Simulation summary

1. orthorhombic Sc3SiS2 (space group Immm): r2SCAN plasma energy ħω_p 4.2 eV, r.m.s. band velocity at the Fermi level 0.66 ×10⁶ m/s, spin-summed density of states at the Fermi energy 0.29 per eV per atom, total e–ph coupling constant 0.23, electron-phonon coupling parameter for transport 0.28, energy below which phonons contribute 50% of the transport coupling constant λtr 27 meV